DFT results

Ti₃S₅Te (space group P31m) | PBEsol+DMFT | largest lasting moment of a d shell in the paramagnet: 0.058 μB | largest instantaneous moment of a d shell: 1.464 μB | mass enhancement of the quasiparticles: 1.077
Nb₃Cd₂ (space group Fmmm) | PBEsol+DMFT | largest lasting moment of a d shell in the paramagnet: 0.130 μB | largest instantaneous moment of a d shell: 1.779 μB | mass enhancement of the quasiparticles: 1.106
Zr4NiC3 (space group P63/mmc) | PBEsol+DMFT | largest lasting moment of a d shell in the paramagnet: 0.050 μB | largest instantaneous moment of a d shell: 1.014 μB
TiReFe₄ (space group F4̄3m) | PBEsol+DMFT | largest lasting moment of a d shell in the paramagnet: 0.992 μB | largest instantaneous moment of a d shell: 2.052 μB | mass enhancement of the quasiparticles: 2.147
CoAg₂Cu (space group P4/mmm) | PBEsol+DMFT | largest lasting moment of a d shell in the paramagnet: 1.793 μB | largest instantaneous moment of a d shell: 1.921 μB
Co₂PdSi₂ (space group P3m1) | PBEsol+DMFT | largest lasting moment of a d shell in the paramagnet: 1.850 μB | largest instantaneous moment of a d shell: 1.964 μB
Ti₂Ir₂SiGe (space group P6̄m2) | PBEsol+DMFT | largest lasting moment of a d shell in the paramagnet: 0.188 μB | largest instantaneous moment of a d shell: 1.614 μB | mass enhancement of the quasiparticles: 1.163
Mn₄FeIr₃ (space group I4/mmm) | PBEsol+DMFT | largest lasting moment of a d shell in the paramagnet: 3.242 μB | largest instantaneous moment of a d shell: 3.479 μB
V₁₀CrMo (space group C2/m) | PBEsol+DMFT | largest lasting moment of a d shell in the paramagnet: 0.363 μB | largest instantaneous moment of a d shell: 2.028 μB | mass enhancement of the quasiparticles: 1.325
CrTiN₂ (space group Pm), on the lattice of CrWN2 | PBEsol+DMFT | largest lasting moment of a d shell in the paramagnet: 2.145 μB | largest instantaneous moment of a d shell: 2.606 μB
Co4Fe (space group R-3m) | PBEsol+DMFT | largest lasting moment of a d shell in the paramagnet: 1.289 μB | largest instantaneous moment of a d shell: 2.183 μB | mass enhancement of the quasiparticles: 2.146
MgTi3Fe8 (space group R3m) | PBEsol+DMFT | largest lasting moment of a d shell in the paramagnet: 1.016 μB | largest instantaneous moment of a d shell: 2.042 μB | mass enhancement of the quasiparticles: 2.366
Mg₅RhZn (space group P4/mmm) | PBEsol+DMFT | largest lasting moment of a d shell in the paramagnet: 0.026 μB | largest instantaneous moment of a d shell: 0.837 μB | mass enhancement of the quasiparticles: 1.012
LaMnSbO₆ (space group P312), -3% biaxial strain in the (10-10) plane, other dimensions held | PBEsol+DMFT | largest lasting moment of a d shell in the paramagnet: 2.937 μB | largest instantaneous moment of a d shell: 3.138 μB
Nb₆FeSn (space group Pm3̄) | PBEsol+DMFT | largest lasting moment of a d shell in the paramagnet: 0.857 μB | largest instantaneous moment of a d shell: 2.102 μB
ZrMo₂S₈ (space group P3̄m1) | PBEsol+DMFT | largest lasting moment of a d shell in the paramagnet: 0.000 μB | largest instantaneous moment of a d shell: 1.728 μB